Calculated properties

Within r²SCAN, the Lu5Si3/SiGe(100) metal-semiconductor junction is found to have an interfacial energy γ of 0.616 J/m^2.
Within r²SCAN, Mg2Ni7P4 in Pmn2_1, #31 is found to have a nearest-neighbour bond length d(Ni–P) of 2.12 Å, a nearest-neighbour bond length d(Mg–P) of 2.72 Å and a nearest-neighbour bond length d(Mg–Ni) of 2.77 Å.